First-principles data

1. In5GaSe3S3 (P3m1), ε_biax = +0.75% in the (0001) plane: rVV10 atomic volume 28.3 Å³ per atom